r2SCAN+rVV10 gives amorphous Al₀.₆₉Ba₀.₁₇Hf₀.₁₄Ox (remark: a learned potential made the glass) a specific heat capacity in the harmonic approximation at 100 K of 0.183 J/(g K), a specific heat capacity in the harmonic approximation at 150 K of 0.278 J/(g K), a specific heat capacity in the harmonic approximation at 200 K of 0.358 J/(g K), a specific heat capacity in the harmonic approximation at 250 K of 0.423 J/(g K), a specific heat capacity in the harmonic approximation at 300 K of 0.474 J/(g K) and a specific heat capacity in the harmonic approximation at 400 K of 0.544 J/(g K).

r2SCAN+rVV10 gives amorphous Ti₀.₅₂Si₀.₃La₀.₁₈Ox (remark: a learned potential made the glass) a specific heat capacity in the harmonic approximation at 500 K of 0.700 J/(g K) and a specific heat capacity in the harmonic approximation at 600 K of 0.731 J/(g K).

r2SCAN+rVV10 predicts that amorphous Ge–Sb–Se (47 at.% Ge, 19 at.% Sb and 34 at.% Se) (remark: a learned potential made the glass) has a specific heat capacity in the harmonic approximation at 500 K of 0.291 J/(g K) and a specific heat capacity in the harmonic approximation at 600 K of 0.293 J/(g K).

r2SCAN+rVV10 gives amorphous Si₀.₄₇C₀.₅₃:H (34 at.% H, 2.326 g/cc) (remark: a learned potential made the glass) a specific heat capacity in the harmonic approximation at 500 K of 1.25 J/(g K) and a specific heat capacity in the harmonic approximation at 600 K of 1.36 J/(g K).

r2SCAN+rVV10 gives amorphous Ti₀.₆₈La₀.₃₂Ox (remark: a learned potential made the glass) a specific heat capacity in the harmonic approximation at 500 K of 0.594 J/(g K) and a specific heat capacity in the harmonic approximation at 600 K of 0.614 J/(g K).

r2SCAN+rVV10 predicts that amorphous Ge–Te–Se (45 at.% Ge, 16 at.% Te and 39 at.% Se) (remark: a learned potential made the glass) has a specific heat capacity in the harmonic approximation at 500 K of 0.292 J/(g K) and a specific heat capacity in the harmonic approximation at 600 K of 0.294 J/(g K).

r2SCAN+rVV10 gives amorphous Ge–Te–S (35 at.% Ge, 30 at.% Te and 35 at.% S) (remark: a learned potential made the glass) a specific heat capacity in the harmonic approximation at 100 K of 0.212 J/(g K), a specific heat capacity in the harmonic approximation at 150 K of 0.258 J/(g K), a specific heat capacity in the harmonic approximation at 200 K of 0.284 J/(g K), a specific heat capacity in the harmonic approximation at 250 K of 0.299 J/(g K), a specific heat capacity in the harmonic approximation at 300 K of 0.308 J/(g K) and a specific heat capacity in the harmonic approximation at 400 K of 0.318 J/(g K).

r2SCAN+rVV10 gives amorphous Si₀.₅₄B₀.₂₇Zn₀.₁₄Ca₀.₀₅Ox (remark: a learned potential made the glass) a specific heat capacity in the harmonic approximation at 500 K of 0.927 J/(g K) and a specific heat capacity in the harmonic approximation at 600 K of 0.989 J/(g K).